Simulation summary

## triclinic C$_{20}$H$_{20}$AsF$_{6}$O$_{4}$S$_{8}$ in P-1
r2SCAN+rVV10 results
ΔE$_{hull}$: 249 meV/atom
cohesive energy: 4.53 eV per atom
DOS(E$_{F}$): 0.06 per eV per atom
band value of the electronic specific heat coefficient: 8.3 mJ/(mol K²)
crystal density: 1.98 g/cm3

## orthorhombic Ca$_{4}$InSi$_{3}$ in Pmm2
DFT-r2SCAN results
ΔE$_{hull}$: 32 meV/atom
cohesive energy: 3.66 eV per atom
DOS(E$_{F}$): 0.18 per eV per atom
band value of the electronic specific heat coefficient: 3.44 mJ/(mol K²)
crystal density: 2.91 g/cm3

## monoclinic CoIF$_{2}$ in C2/m
r2SCAN+U+rVV10 results
ΔE$_{hull}$: 161 meV/atom
DOS(E$_{F}$): 0.14 per eV per atom
band value of the electronic specific heat coefficient: 1.32 mJ/(mol K²)
crystal density: 5.20 g/cm3
spin-orbit-corrected formation energy per atom: -1.596 eV per atom

## tetragonal Zr$_{2}$MnIr$_{3}$Si$_{4}$ in P-4m2
DFT-r2SCAN results
ΔE$_{hull}$: 54 meV/atom
cohesive energy: 6.36 eV per atom
DOS(E$_{F}$): 0.36 per eV per atom
band value of the electronic specific heat coefficient: 8.4 mJ/(mol K²)
crystal density: 9.84 g/cm3
spin-orbit-corrected formation energy per atom: -0.895 eV per atom